Computed values

ordered Bi₂Te₂.₅S₀.₅ in Cm, monoclinic
functional: the RPA on parting layers (on PBEsol's orbitals, with r2SCAN+rVV10's spacing and relaxation)
exfoliation energy by the RPA: 16.5 meV/Å²

hexagonal Bi2Ge2Te5 in P-3m1
functional: the RPA on parting layers (on PBEsol's orbitals, with r2SCAN+D4's spacing and relaxation)
exfoliation energy by the RPA: 16.0 meV/Å²